Calculated properties

## Ti2Si (R-3m)
DFT (PBE) results
density: 3.915 g/cm³
average nearest-neighbor distance ⟨d_NN⟩: 2.476 Å
lattice constant a: 3.581 Å
c lattice constant: 14.19 Å
average of the 6 shortest interatomic distances from the Si site: 2.476 Å